Simulation summary

Within PBEsol, ZrTa2GaC2 (space group P63mc) is found to have an elastic constant C33 of 316.3 GPa, an elastic constant C44 of 150.4 GPa, a Poisson's ratio (Hill average) of 0.231, a longitudinal speed of sound in a polycrystal of 5.897 km/s, a transverse speed of sound in a polycrystal of 3.490 km/s and an elastic Debye temperature of 480.9 K.
Within r2SCAN, tetragonal La15In4Sn (space group P4/mmm, No. 123) is found to have a magnetisation of 0.022 T and a spin polarisation at Fermi level of -1 %.
Pb3Si3N8 (space group P-6) (-0.8% biaxial strain in the (0001) plane) was studied in HSE06, where its lattice constant a equals 8.277 Å, its lattice constant c equals 3.195 Å, its density equals 7.165 g/cm³, its mean distance to the nearest neighbour equals 1.837 Å, its shortest distance from Pb to its first shell of neighbours equals 2.066 Å and its longest distance from Pb to its first shell of neighbours equals 2.195 Å.
triclinic CdIn2SeTe3 (space group P1, No. 1) was studied in LDA, where its volume equals 31.9 Å³ per atom.
Within r2SCAN+rVV10 with HSE06 band edges, Cu2CdSnS4(001) on top of BaI2(100) is found to have a valence offset (film less substrate) of 1.65 eV and a conduction offset (film less substrate) of -1.17 eV.
Within r2SCAN, tetragonal Sr3Ir2O7 (space group I4/mmm, No. 139) is found to have a density of 7.94 g/cm³.
monoclinic La6C2O2N (space group C2/m, No. 12) was studied in r2SCAN, where its net moment equals 0.10 μB per atom.
Within r2SCAN and r2SCAN+rVV10, Ho2MgSe4 (space group Fd-3m) is found to have a highest polar longitudinal frequency of 288 cm-1.
Experimentally, V2N (P-31m) has a formation enthalpy of -264.5 kJ/mol (298 K). Within HSE06, β-V2N is found to have an energy of formation of -1.09 eV per atom.
Within r2SCAN+rVV10, AgAlTeS (space group Cc) is found to have an isochoric specific heat at 298 K of 0.309 J/(g K).
Within r2SCAN, monoclinic CaPb2SnTe4 (space group P2/m, No. 10) (-1.2% uniaxial strain along [001]) is found to have a volume of 33.7 Å³ per atom.
In2Ga2AsP3 (space group Pm) was studied in r2SCAN, where its highest zone-centre vibration of the computed cell equals 363.2 cm⁻¹.
Within r2SCAN, trigonal Rb2ZrF6 (space group P-3m1, No. 164) is found to have a mean on site force constant (Rb) of 33 N/m, a mean on site force constant (Zr) of 486 N/m and a mean on site force constant (F) of 105 N/m.
triclinic C31H26N2O4S2 (space group P1, No. 1) was studied in r2SCAN+rVV10, where its electrons per atom (filled shells, C 2p) equals 2.7, its band centre from the valence band top (filled shells, C 2p) equals -5.33 eV, its electrons per atom (filled shells, H 1s) equals 0.7, its band centre from the valence band top (filled shells, H 1s) equals -5.73 eV, its electrons per atom (filled shells, O 2p) equals 4.5 and its band centre from the valence band top (filled shells, O 2p) equals -4.46 eV.
tetragonal Ba3ZrRuO7 (space group I4mm, No. 107) was studied in r2SCAN, where its electrons per atom (filled shells, O 2p) equals 5.0 and its band centre from the Fermi level (filled shells, O 2p) equals -3.62 eV.
Within r2SCAN, hexagonal NiGe(10-10) (space group P63/mmc, No. 194) (outermost layer Ge, subsurface 2 Ni) is found to have a work function of 4.62 eV.
Within r2SCAN, 119Sn Mössbauer spectroscopy of monoclinic Ba4AgSn (space group C2/c, No. 15) is found to have an isomer shift against CaSnO3 or SnO2 (Sn) of 1.97 mm/s.
Within r2SCAN, amorphous Co–Nb–Ni–Si (50 at.% Co, 20 at.% Nb, 15 at.% Ni and 15 at.% Si) (remark: a learned potential made the glass) is found to have a density of 8.278 g/cm³, a mean coordination of 12.3, a mean bond length of 2.594 Å and a formation energy of -0.140 eV/atom.
rhombohedral Ba2La2CoTe2O12 (space group R-3, No. 148) was studied in HSE06, where its electronic permittivity equals 3.95, its refractive index equals 1.99, its birefringence equals 0.077, its reflectance below the gap equals 0.109 and its electronic polarisability equals 31.0 Å³ per formula unit.
orthorhombic BaMg5Ga2 (space group Immm, No. 71) was studied in r2SCAN, where its elastic constant (C44) equals 13.6 GPa, its elastic constant (C55) equals 37.5 GPa and its elastic constant (C66) equals 39.4 GPa.
Within PBEsol, La4Al2O (space group I4/mmm) (remark: without LO-TO splitting) is found to have a top optical phonon of 363 cm⁻¹.
Within r2SCAN with HSE06 band edges, Pb on the Bi site (Pb_{Bi}) in monoclinic Bi10Mo3O24 (space group C2, No. 5) (site 4c at 0.24 0.48 0.81, in the growth that favours it most) is found to have a formation energy with Fermi level at valence band top (charge -1) of 2.09 eV.
Within MS2, Al2SeS (space group P-6m2) is found to have a mean electron mass of 0.53 electron masses.
Within r2SCAN+D3(BJ), 2H-SnS2 (space group P-3m1) is found to have a hole mass (harmonic mean over directions) of 1.094 m_e.
Within r2SCAN+rVV10, CuBr-IV is found to have a field gradient Vzz (Cu) of -0.91 ×10²¹ V/m², a field gradient's asymmetry (Cu) of 0.00, a quadrupole coupling size (Cu) of 4.85 MHz, a highest NQR line (Cu) of 2.42 MHz, a field gradient Vzz (Br) of 11.2 ×10²¹ V/m² and a field gradient's asymmetry (Br) of 0.00.
Interstitial O (O_{i}) in monoclinic CuNbO3 (space group P21/c, No. 14) (in the growth that favours it most) was studied in r2SCAN with HSE06 band edges (remark: further charges may be stable), where its formation energy with Fermi level at valence band top (charge 0) equals 1.96 eV, its formation energy with Fermi level at valence band top (charge -1) equals 2.70 eV and its formation energy with Fermi level at valence band top (charge -2) equals 3.83 eV.
Within r2SCAN, orthorhombic Sc6FeRh5 (space group Immm, No. 71) is found to have a net moment of 0.00 μB per atom.
rhombohedral NbRu3SnSb3 (space group R3, No. 146) was studied in r2SCAN+rVV10, where its density equals 10.07 g/cm³, its energy above competing phases equals 334 meV/atom, its cohesive energy equals 4.81 eV/atom and its states at Fermi level equals 0.33 per eV per atom.
Cd3O2 (space group Cc) was studied in r2SCAN shifted to the HSE06 gap, where its refractive index at long wavelengths equals 2.89, its electronic permittivity equals 8.36, its refractive index at 589 nm equals 3.55, its birefringence at long wavelengths equals 0.482, its birefringence at 589 nm equals 0.796 and its onset of direct absorption at 1 per μm equals 1.62 eV.
tetragonal Rb4PdSbCl12 (space group P4/mmm, No. 123) was studied in r2SCAN, where its mean spins with what they induce (Sb) equals 0.29 μB.
Holes in I-Cu2WS4 (space group I-42m) was studied in r2SCAN + spin-orbit coupling, where its Seebeck coefficient at 900 K (doping 1e+18 per cm³) equals 772 μV/K, its Seebeck coefficient at 900 K (doping 1e+19 per cm³) equals 574 μV/K, its Seebeck coefficient at 900 K (doping 1e+20 per cm³) equals 377 μV/K and its Seebeck coefficient at 900 K (doping 1e+21 per cm³) equals 187 μV/K.
Within rev-vdW-DF2, trigonal Na2ZrN2 (space group P-3m1, No. 164) is found to have a volume of 17.1 Å³ per atom.